## Mn3O5(OH) (Pnma, orthorhombic)
DFT-r2SCAN results
cell volume (40 atoms): 375.2 Å³

## GeMnO3 ilmenite
DFT (LDA) results
remark: not the ground state
cell volume (hexagonal axes): 306.4 Å³
number of atoms in the cell: 30

## LaAgOSe (P3m1, trigonal)
DFT-PBE results
cell volume (4 atoms): 95.94 Å³
volume per atom: 23.98 Å³

## ordered AgIn0.5Ga0.5Te2 (I-4, tetragonal)
HSEsol results
cell volume: 499.5 Å³
number of atoms in the cell: 16